First-principles data

Cl2Fe2O5Sr3 [I4/mmm] (double counting: following, kelvin: 600) was studied in PBEsol+DMFT at 600 K, where its magnetic-ion share of the DMFT DOS at the gap edge where that share is smaller (0 if gapless or if a wide band sets the gap) equals 54 %.
Within PBEsol+DMFT at 600 K, MnP2Sr [Cmme] (double counting: following, kelvin: 600) is found to have a magnetic-ion share of the DMFT DOS at the gap edge where that share is smaller (0 if gapless or if a wide band sets the gap) of 0.0 %.
Br6FeNb [P-31m] (double counting: fixed, kelvin: 600) was studied in PBEsol+DMFT at 600 K with a fixed double counting, where its magnetic-ion share of the DMFT DOS at the gap edge where that share is smaller (0 if gapless or if a wide band sets the gap) equals 0.0 %.
Mn3N4Si [I-42m] (double counting: following, kelvin: 600) was studied in PBEsol+DMFT at 600 K, where its magnetic-ion share of the DMFT DOS at the gap edge where that share is smaller (0 if gapless or if a wide band sets the gap) equals 0.0 %.
TiCrAs [P-62m] (double counting: fixed, kelvin: 600) was studied in PBEsol+DMFT at 600 K with a fixed double counting, where its magnetic-ion share of the DMFT DOS at the gap edge where that share is smaller (0 if gapless or if a wide band sets the gap) equals 0.0 %.
FeLa2NiO6 [R-3] (double counting: following, kelvin: 600) was studied in PBEsol+DMFT at 600 K, where its magnetic-ion share of the DMFT DOS at the gap edge where that share is smaller (0 if gapless or if a wide band sets the gap) equals 0.0 %.
wurtzite CoO [P63mc] (double counting: following, kelvin: 600) was studied in PBEsol+DMFT at 600 K, where its magnetic-ion share of the DMFT DOS at the gap edge where that share is smaller (0 if gapless or if a wide band sets the gap) equals 0.0 % and its average long-lived magnetic moment of the Co atoms from DMFT equals 2.9 μ_B.
Within PBEsol+DMFT at 600 K, AgF4Li2 [P21/c] (double counting: following, kelvin: 600) is found to have a magnetic-ion share of the DMFT DOS at the gap edge where that share is smaller (0 if gapless or if a wide band sets the gap) of 62 %.
As3Co3Ge4Na2Ni9 [P-6] (double counting: fixed, kelvin: 600) was studied in PBEsol+DMFT at 600 K with a fixed double counting, where its magnetic-ion share of the DMFT DOS at the gap edge where that share is smaller (0 if gapless or if a wide band sets the gap) equals 0.0 %.
Within PBEsol+DMFT at 600 K with a fixed double counting, Cl3HgV [Cmcm] (double counting: fixed, kelvin: 600) is found to have a magnetic-ion share of the DMFT DOS at the gap edge where that share is smaller (0 if gapless or if a wide band sets the gap) of 0.0 %.
Within PBEsol+DMFT at 600 K with no U on the anions, Cu2O4Zn [Fd-3m] (double counting: following, kelvin: 600) is found to have a magnetic-ion share of the DMFT DOS at the gap edge where that share is smaller (0 if gapless or if a wide band sets the gap) of 0.0 %.
Within PBEsol+DMFT at 600 K, KCuNiF6 [P42/mmc] (double counting: following, kelvin: 600) is found to have a magnetic-ion share of the DMFT DOS at the gap edge where that share is smaller (0 if gapless or if a wide band sets the gap) of 27 %.